{"formula": "Ge2MoO6", "sg": "C2/c", "xc": "r²SCAN+U", "magnetic moment [μB per atom]": 0.22}
{"formula": "CeN", "sg": "Fm-3m", "xc": "PBE", "magnetic moment [μB per atom]": 0.18}
{"formula": "Ni10Ge2AsO16", "sg": "R-3m", "xc": "r2SCAN", "magnetic moment [μB per atom]": 0.26}
{"formula": "Rb3HgNp2O9", "sg": "P-3m1", "xc": "r2SCAN", "magnetic moment [μB per atom]": 0.07}
{"formula": "α-oxygen (O)", "case": "[010] axis strained uniaxially by +2%", "xc": "rVV10", "remark": "doubtful: a reported test of magnetic order or of stability may not show what is said of it", "magnetic moment [μB per atom]": 1.00}
{"formula": "UO3", "sg": "Pnma", "xc": "r2SCAN", "magnetic moment [μB per atom]": 0.00}
{"formula": "beta-CeZnPO", "xc": "BEEF-vdW", "magnetic moment [μB per atom]": 0.25}
{"formula": "CaEu2V2O8", "sg": "R-3m", "xc": "r2SCAN", "magnetic moment [μB per atom]": 1.08}
{"formula": "ZnInGaAs2S", "sg": "Cm", "xc": "r2SCAN", "magnetic moment [μB per atom]": 0.00}
{"formula": "HfTi6Sn", "sg": "Amm2", "xc": "r2SCAN", "magnetic moment [μB per atom]": 0.55}
{"formula": "ScSe3", "sg": "P21/m", "xc": "vdW-DF-cx", "magnetic moment [μB per atom]": 0.00}
{"formula": "InGa4S7", "sg": "Pmn21", "xc": "r²SCAN+rVV10", "magnetic moment [μB per atom]": 0.00}
{"formula": "In3C2", "sg": "P-1", "xc": "r2SCAN", "magnetic moment [μB per atom]": 0.00}
{"formula": "HfTi2Ru2Ir", "sg": "P-3m1", "xc": "r2SCAN", "magnetic moment [μB per atom]": 0.00}
{"formula": "1T-CrS2", "xc": "r2SCAN", "magnetic moment [μB per atom]": 0.71}
{"formula": "MnPt6Ni", "sg": "P4/mmm", "xc": "PBEsol", "magnetic moment [μB per atom]": 0.61}
{"formula": "PuCo2", "sg": "Fd-3m", "xc": "r2SCAN", "magnetic moment [μB per atom]": 2.23}
{"formula": "Y3ScRh", "sg": "C2/m", "xc": "r2SCAN", "magnetic moment [μB per atom]": 0.20}
{"formula": "SrGa2Te2Se2", "sg": "Cccm", "xc": "HSEsol", "magnetic moment [μB per atom]": 0.00}
{"formula": "Fe2VBr8", "sg": "C2/m", "xc": "r²SCAN+U+rVV10", "magnetic moment [μB per atom]": 0.00}
{"formula": "CsNdS2", "sg": "P63/mmc", "case": "at 1 GPa", "xc": "SOGGA", "magnetic moment [μB per atom]": 0.75}
{"formula": "CsNpF6", "sg": "R-3", "xc": "r²SCAN+U", "magnetic moment [μB per atom]": 0.25}
{"formula": "EuThGe2O7", "sg": "C2", "xc": "r2SCAN", "magnetic moment [μB per atom]": 0.63}
{"formula": "Hf2Fe3Si4", "sg": "Cmce", "xc": "r2SCAN", "magnetic moment [μB per atom]": 0.44}
{"formula": "Cs2CuSbO4", "sg": "P21/m", "xc": "r2SCAN", "magnetic moment [μB per atom]": 0.00}
{"formula": "Th3P4-type La3S4", "xc": "r²SCANh", "magnetic moment [μB per atom]": 0.00}
{"formula": "NiSb2O6", "sg": "P42/mnm", "xc": "r²SCAN+U", "magnetic moment [μB per atom]": 0.00}
{"formula": "Y2Fe5B4", "sg": "Fmmm", "xc": "r2SCAN", "magnetic moment [μB per atom]": 0.46}
{"formula": "NiPO4", "sg": "I41/a", "case": "P = 6 GPa", "xc": "HSE06", "magnetic moment [μB per atom]": 0.50}
{"formula": "In2Se3", "sg": "Cm", "xc": "r²SCAN+rVV10", "magnetic moment [μB per atom]": 0.00}
{"formula": "Ti3Sn7O20", "sg": "Cmmm", "xc": "HSE06", "magnetic moment [μB per atom]": 0.00}
{"formula": "NaTi2Nb2N5", "sg": "C2/m", "xc": "r2SCAN", "magnetic moment [μB per atom]": 0.00}